Computed values

orthorhombic Cu2HgIn2S5 [C222_1] by r2SCAN => cell volume 884.4 Å³, number of formula units Z 4
AgZn2InS4 [I-42m] by r2SCAN+D3(BJ) => volume of the conventional unit cell (16 atoms) 345.3 Å³, volume per atom 21.58 Å³
rhombohedral KNaPbHgCl6 [R3] by vdW-DF2 => volume of the conventional unit cell (hexagonal axes) 921.9 Å³, number of formula units Z 3
orthorhombic barium hexafluorohafnate (BaHfF6) [Cmme] by PBEsol (remark: doubtful: two programs disagree under PBEsol) => unit cell volume 472.5 Å³, number of atoms in the cell 32
SnGe7 [Pmm2] by GFN1-xTB (tight binding) => conventional cell volume 403.1 Å³, number of atoms in the cell 16, volume per atom 25.20 Å³
tetragonal BaO2 [I4/mmm] by r2SCAN => unit cell volume (6 atoms) 101.3 Å³
hexagonal Cd4Cr2O7 [P6_3/mmc] by PBE+U => volume of the conventional unit cell 373.6 Å³, number of atoms in the cell 26, volume per atom 14.37 Å³
Sc4In3N7 [I4/mmm] by PET-MAD-S 1.6 (machine-learned potential) => unit cell volume (28 atoms) 332.3 Å³
cubic NiCu2Al [F-43m] by r2SCAN => volume of the conventional unit cell 186.4 Å³, number of formula units Z 4
CoAl3O6 [R3] by r2SCAN => volume of the conventional unit cell (hexagonal axes, 30 atoms) 255.3 Å³, volume per atom 8.510 Å³
rhombohedral HfSnS2 [R-3m] by r2SCAN => unit cell volume (hexagonal axes, Z = 3) 285.5 Å³
monoclinic Ti3NbCo4Si4 [Pm] by PBEsol => unit cell volume (12 atoms) 171.2 Å³
CaNi8Zn15 [Cm] by r2SCAN => cell volume V (48 atoms) 652.8 Å³, volume per atom 13.60 Å³
α-cristobalite silica by PBEsol => unit-cell volume 179.1 Å³, number of atoms in the cell 12, volume per atom 14.92 Å³
rhombohedral ordered Sn0.5Ge2.5C [R3m] by r2SCAN => unit cell volume (hexagonal axes, 24 atoms) 449.9 Å³
tetragonal ZrTiSi [I4/mmm] by r2SCAN => unit cell volume 210.7 Å³, number of atoms in the cell 12, volume per atom 17.55 Å³
cubic NaCdAs [F-43m] by LDA => volume of the conventional unit cell 264.5 Å³, number of formula units Z 4, volume per atom 22.04 Å³
orthorhombic Pb2Si [Imm2] by LAK => unit-cell volume 435.7 Å³, number of atoms in the cell 12
orthorhombic barium orthosilicate [Pnma] by r2SCAN0 => cell volume V 441.8 Å³, number of atoms in the cell 28, volume per atom 15.78 Å³
orthorhombic LaNi5P3 [Cmcm] by r2SCAN => cell volume V (Z = 4) 481.3 Å³
orthorhombic Ca3Cu6As5 [Pmmn] by r2SCAN => unit cell volume (Z = 2) 489.4 Å³, volume per atom 17.48 Å³
cubic LuUAl4 [F-43m] by PBE => unit-cell volume (24 atoms) 473.5 Å³
triclinic PtZrIrS5 [P-1] by r2SCAN+rVV10 => volume of the conventional unit cell (Z = 2) 319.5 Å³, volume per atom 19.97 Å³
tetragonal AlCu [P4/mmm] by PET-OMat-S (machine-learned potential) => cell volume 26.68 Å³, number of atoms in the cell 2, volume per atom 13.34 Å³